{"compound": "CdPb3S2Te2", "space_group": "No. 6", "system": "Ga incorporated on the Cd sublattice (Ga_Cd), on 1 of 4 sublattice sites", "method": "hybrid DFT (HSE06)", "remark": "doubtful: it includes the strain energy of another functional's geometry", "substitution energy [eV]": 0.66}